{"compound": "PrRh3Ge7", "space_group": "P-42_1m", "method": "DFT (r2SCAN)", "volume of the conventional unit cell [Å³]": 389.2, "number of formula units Z": 2, "volume per atom [Å³]": 17.69}
{"compound": "LiMg5O3F5", "space_group": "R3m", "method": "vdW-DF2", "volume of the conventional unit cell (hexagonal axes, Z = 3) [Å³]": 496.5}
{"compound": "LaNiPdP2", "space_group": "P4/nmm", "method": "DFT (r2SCAN)", "volume of the conventional unit cell (Z = 2) [Å³]": 166.0}
{"compound": "Rb2ZnBr4", "space_group": "I4/mmm", "method": "hybrid DFT (HSE06)", "volume of the conventional unit cell [Å³]": 482.0, "number of formula units Z": 2, "volume per atom [Å³]": 34.43}
{"compound": "Y5MgAg6", "space_group": "Immm", "method": "DFT (r2SCAN)", "volume of the conventional unit cell (24 atoms) [Å³]": 552.0}
{"compound": "Al4InAs2Sb3", "space_group": "Cm", "method": "PET-MAD-S 1.6+D3(BJ) (machine-learned potential)", "volume of the conventional unit cell [Å³]": 548.4, "number of formula units Z": 2}
{"compound": "SnGe", "space_group": "P3m1", "method": "GFN1-xTB (tight binding)", "volume of the conventional unit cell [Å³]": 226.7, "number of formula units Z": 4, "volume per atom [Å³]": 28.34}
{"compound": "α-Ti3AlC2", "method": "LAK", "volume of the conventional unit cell [Å³]": 154.3, "number of formula units Z": 2}
{"compound": "Ru2TiAl", "space_group": "P4/mmm", "method": "DFT (PBEsol)", "volume of the conventional unit cell (4 atoms) [Å³]": 54.45, "volume per atom [Å³]": 13.61}
{"compound": "ScPd2Mg2", "space_group": "P-3m1", "method": "DFT (PBEsol)", "volume of the conventional unit cell (5 atoms) [Å³]": 95.74, "volume per atom [Å³]": 19.15}
{"compound": "AuIn2Sn2Sb", "space_group": "R-3m", "method": "PET-OMAD-S (machine-learned potential)", "volume of the conventional unit cell (hexagonal axes) [Å³]": 450.0, "number of atoms in the cell": 18}
{"compound": "L-SbOF", "method": "r2SCAN+rVV10", "volume of the conventional unit cell [Å³]": 193.6, "number of formula units Z": 4, "volume per atom [Å³]": 16.13}